DFT results

Formula  Space group  System  Method  Remark  Result
double perovskite La₂MgTiO₆  -  -  DD-RSH-CAM with spin-orbit coupling  -  computed band gap 6.21 eV
As₇Te₇Cl₆F  R3  -  r²SCAN+rVV10  -  formation energy -0.46 eV per atom
BaMgZn₂F₈  P1̄  conduction-band electrons  r²SCAN + SOC  -  highest power factor over relaxation time (300 K) 3.1 ×10¹⁰ W/(m K² s); highest power factor over relaxation time (600 K) 8.6 ×10¹⁰ W/(m K² s); highest power factor over relaxation time (900 K) 16 ×10¹⁰ W/(m K² s)
BaPt₂Ge  P6₃/mmc  -  HISS  -  computed band gap 0.00 eV
LiGeNbO5  Pnma  electrons  r²SCAN + SOC  -  highest power factor over relaxation time (300 K) 12 ×10¹⁰ W/(m K² s); highest power factor over relaxation time (600 K) 22 ×10¹⁰ W/(m K² s); highest power factor over relaxation time (900 K) 27 ×10¹⁰ W/(m K² s)
Sr₂Pt₇GaP₃  I4̄m2  -  DFT-r2SCAN  -  electrons per atom (filled shells, Pt 5d) 9.0; band centre from the Fermi level (filled shells, Pt 5d) -3.73 eV; electrons per atom (filled shells, Ga 4s) 1.3; band centre from the Fermi level (filled shells, Ga 4s) -7.27 eV; electrons per atom (filled shells, Ga 4p) 2.2; band centre from the Fermi level (filled shells, Ga 4p) -4.94 eV
La2YRhO6  P21/c  -  DFT-r2SCAN  -  field gradient Vzz (Rh) 1.64 ×10²¹ V/m²; field gradient's asymmetry (Rh) 0.82
Y₄Rh₃Pt  P4/mmm  -  DFT-HSE06  -  density of states within about 0.4 eV of the Fermi level 0.403 states/eV per atom
Sc3TaAl8  R3m  -  DFT-r2SCAN  -  states at Fermi level with spin-orbit coupling 0.38 per eV per atom; cohesive energy with spin-orbit coupling 4.48 eV/atom
YAg₄Ga₂  Cmmm  -  DFT-r2SCAN  -  absorption of a small sphere in water (400 to 700 nm) 29 μm²/μm³; absorption of a small sphere in water (700 to 1350 nm) 4.4 μm²/μm³
Ca₃Rh₂Pd₂As₄  P3̄m1  -  DFT-r2SCAN  -  mean interband ε2 from 800 to 2500 nm 20
Mg₆RhAg₂  P3̄m1  -  DFT-r2SCAN  -  interband ε2 (3 eV) 6.7; interband ε2 (5 eV) 2.5
Os(0001) in contact with WC-terminated W₂C(110)  -  -  r²SCAN+rVV10  -  work of separation 5.00 J/m²; work of adhesion (at most twice the metal's surface energy) 5.00 J/m²; contact angle 68.1 degrees; spacing 1.31 Å
Ti₃Pd₅  P4/mmm  (110) face  DFT-r2SCAN  -  work function 4.34 eV
chalcopyrite MgSiP₂  -  -  DFT-r2SCAN  -  strongest infrared line 481 cm-1; strongest infrared line's intensity 908 km/mol; total infrared intensity 1927 km/mol; highest polar longitudinal frequency 521 cm-1
Ni₃O₄  Cmmm  -  r²SCAN+U+rVV10  -  net magnetic moment 0.00 μB per atom
K₂Np₂O₇  Imma  -  r²SCAN shifted to the HSE06 gap  -  onset of direct absorption at 1 per μm 4.31 eV; computed onset above band gap 0.83 eV; onset of direct absorption at 10 per μm 4.54 eV; direct absorption at 589 nm 0.00 per μm; efficiency of an ideal solar cell 0.5 μm thick by direct absorption 0.2 %
CoTe₅  Cmmm  -  DFT-r2SCAN  -  computed band gap 0.00 eV
P4/nmm SnO(001) on a Cmcm NaAlF₄(010) substrate  -  -  r²SCAN+rVV10 with HSE06 band edges  -  valence offset (film less substrate) 5.29 eV; conduction offset (film less substrate) -3.76 eV
Sc₃Zn₃N  Fd3̄m  -  DFT-r2SCAN  -  resistivity at 300 K 98.0 μΩ cm
RhCuAuIn  Pmmm  -  DFT-r2SCAN  -  computed band gap with spin-orbit coupling 0.00 eV
Ba₂CuAu₃As₄  P4̄m2  -  DFT-r2SCAN  -  nearest neighbours (Au–As) 2.64 Å; nearest neighbours (Cu–As) 2.66 Å; nearest neighbours (Ba–Cu) 3.46 Å
MgMo₂O₇  P2₁/c  molybdenum-on-magnesium antisite defect  the study of a defect (r²SCAN, against HSE06's band edges)  -  defect's formation energy in mid-gap, under the growth that favours it 1.49 eV
Ca2CuGa6  P-3m1  -  DFT-r2SCAN  -  mean Bader charge (Ca) 1.33 e; mean Bader charge (Cu) -0.42 e; mean Bader charge (Ga) -0.37 e
InGa₃Sb₄  P4̄3m  neutral indium vacancy, at the In-rich extreme  r²SCAN+rVV10  -  unrelaxed formation energy 3.00 eV
Sr₃Mg₂Zn₇  R3̄m  -  DFT-r2SCAN  metallic, and in good metals electrons carry most of the heat  bulk over shear modulus 1.96; longitudinal sound speed 3.91 km/s; transverse sound speed 2.15 km/s; mean sound speed 2.40 km/s; Debye temperature 256 K; minimum lattice thermal conductivity 0.59 W/(m K)
BaTa₂As₂O₁₁  R3̄m  -  DFT-HSE06  without LO-TO splitting  highest zone-center phonon frequency 1083 cm⁻¹
Fm-3m Al(111) on P6/mmm YB2(10-11)  -  -  r²SCAN+rVV10  -  work of separation 2.34 J/m²; shortest distance across 2.14 Å; contact potential 0.722 eV
BaAcAgS₃  Cmcm  -  DFT-HSE06  -  computed band gap 2.87 eV
Na₂PdC₂  P3̄m1  -  r²SCAN + SOC  The undoped crystal's own electrons and holes change the coefficient by 10 μV/K or more up to 10¹⁹ per cm³ at 900 K, and the second set's often at heavier doping and lower temperature too. Those values hang on the gap, and on giving electrons and holes the same relaxation time. r2SCAN usually makes a gap too narrow. HSE06 gives these bands a gap of 1.49 eV  undoped carriers of each sign (600 K) 1.5e+16 per cm³; undoped carriers of each sign (900 K) 6.2e+17 per cm³
Sr₂ZnSbP  Cmc2₁  conduction-band electrons  r²SCAN + SOC  The undoped crystal's own electrons and holes change the coefficient by 10 μV/K or more up to 10¹⁹ per cm³ at 600 K and up to 10¹⁹ at 900 K, and the second set's often at heavier doping and lower temperature too. Those values, of which some even have their sign reversed, hang on the gap, and on giving electrons and holes the same relaxation time. r2SCAN usually makes a gap too narrow. HSE06 gives these bands a gap of 0.62 eV  highest power factor over relaxation time (300 K) 6.3 ×10¹⁰ W/(m K² s); highest power factor over relaxation time (600 K) 12 ×10¹⁰ W/(m K² s); highest power factor over relaxation time (900 K) 18 ×10¹⁰ W/(m K² s)
SrPdSn2  Cmcm  -  DFT-r2SCAN  -  nearest neighbours (Pd–Sn) 2.64 Å; nearest neighbours (Sr–Sn) 3.52 Å